Simulation summary

Q: What does r2SCAN+rVV10 give for MnNiSTe [R3m]?
A: The E_above_hull is 126 meV per atom, the energy of cohesion is 4.02 eV/atom, the density of states at the Fermi energy is 0.41 per eV per atom, the bare electronic specific heat coefficient γ is 3.88 mJ/(mol K²), the calculated density is 5.52 g cm⁻³ and the ΔE_f with SOC is -0.527 eV/atom.

Q: What does DFT (r2SCAN) give for GaMgRh [P6̄2m]?
A: The E_above_hull is 78 meV per atom, the energy of cohesion is 3.86 eV/atom, the density of states at the Fermi energy is 0.35 per eV per atom, the bare electronic specific heat coefficient γ is 2.52 mJ/(mol K²) and the calculated density is 6.74 g cm⁻³.